PET-OMAD-S (machine-learned potential) run on LiF (Fm-3m) finished: unit cell volume (Z = 4) = 64.12 Å³
AM05 run on TiAuZnAl (F-43m) finished: conventional cell volume = 248.1 Å³, number of atoms in the cell = 16
DFT-HSE06 run on NbPt3 (Fmmm) finished: volume of the unit cell = 247.3 Å³, number of formula units Z = 4, volume per atom = 15.46 Å³
DFT-r2SCAN run on ZrTiW (Imma) finished: unit-cell volume = 223.3 Å³, number of formula units Z = 4
DFT-r2SCAN run on Y2Sc2InN5 (C2) finished: conventional cell volume (Z = 4) = 520.3 Å³
DFT-r2SCAN run on Hf9W4Se (P6_3/mmc) finished: unit cell volume (28 atoms) = 569.0 Å³, volume per atom = 20.32 Å³
DFT-r2SCAN run on NaLa2RhO6 (P21/c) finished: unit cell volume (Z = 2) = 264.8 Å³
DFT-r2SCAN run on Ba2La2NaAgS6 (Amm2) finished: volume of the conventional unit cell = 646.9 Å³, number of atoms in the cell = 24, volume per atom = 26.95 Å³
HSE12 run on GePbC (I4_1md) finished: volume of the conventional unit cell (Z = 4) = 245.4 Å³, volume per atom = 20.45 Å³
EAM (force field) run on Co3PdNi4 (C2/m) finished: unit cell volume (Z = 2) = 185.0 Å³
r²SCAN+rVV10 run on C26H18Br2Cl2CuN4O6S2 (P-1) finished: unit-cell volume = 680.8 Å³, number of atoms in the cell = 61
DFT-HSE06 run on Ag4B4TeSSe6 (P1) finished: volume of the unit cell = 306.8 Å³, number of formula units Z = 1
DFT-PBEsol run on NbW2 (P-3m1) finished: unit cell volume (3 atoms) = 48.53 Å³, volume per atom = 16.18 Å³
PBE+U run on ErEu4Rh6Al18 (F-43m) finished: volume of the unit cell (Z = 4) = 2311 Å³
PW91 run on defect chalcopyrite HgGa2Se4 finished: cell volume = 373.1 Å³, number of atoms in the cell = 14
MACE-MPA-0 (machine-learned potential) run on NbVZr2Ti4As4 (Amm2) finished: unit cell volume (Z = 2) = 399.4 Å³
DFT-r2SCAN run on NbRhIr2 (P4/mmm) finished: cell volume V (4 atoms) = 58.80 Å³
MACE-MPA-0 (machine-learned potential) run on IrRh2 (Immm) finished: conventional cell volume = 85.15 Å³, number of atoms in the cell = 6
DFT-r2SCAN run on V2Pd6Zn (Fmmm) finished: volume of the conventional unit cell (Z = 4) = 526.3 Å³, volume per atom = 14.62 Å³
r²SCAN+SOC run on Zr6MoCu (Pmmm) finished: cell volume V (8 atoms) = 164.6 Å³
rev-vdW-DF2 run on rock-salt GeC (Fm-3m) finished: unit cell volume = 83.74 Å³, number of atoms in the cell = 8
DFT-r2SCAN run on PbSi7 (Pm) finished: unit cell volume = 176.9 Å³, number of formula units Z = 1
r²SCAN+rVV10 run on Na2CeSe3 (Cmmm) finished: volume of the unit cell = 338.2 Å³, number of formula units Z = 2
DFT-r2SCAN run on YTaC2 (R-3m) finished: conventional cell volume (hexagonal axes, Z = 3) = 157.9 Å³